DFT results

According to LDA, Al₃VZr₂ in R3̄m (+2.4% strain along [0001], no Poisson relaxation) has a theoretical E_g of 0.00 eV.

At the r2SCAN level, PdNi₄Mn in F4̄3m shows an interband contribution to ε_2 at 3 eV of 14 and an interband contribution to ε_2 at 5 eV of 5.9.